r²SCAN+rVV10 predicts that a (0001)-oriented Ga₂NiS₄ surface [P-3m1] (outermost layer S, subsurface Ga, from the bulk band edges) has a surface ionization energy of 4.8 eV.
DFT-r2SCAN predicts that the (001) surface of AgPO3 [P21/c] (ending in Ag over O, from the bulk band edges) has a surface ionization energy of 7.0 eV.
DFT-HSE06 predicts that a (11-20)-oriented hexagonal antiperovskite Ba₃SbN surface (outermost layer Ba, subsurface BaSbN, from the bulk band edges) has a surface ionization energy of 2.2 eV.
DFT-HSE06 gives a (211)-oriented Sr₂B₂O₅ surface [P2₁/c] (outermost layer 2 O, subsurface 2 O and Sr₂B₂O₂, from the bulk band edges) a surface ionization energy of 6.6 eV.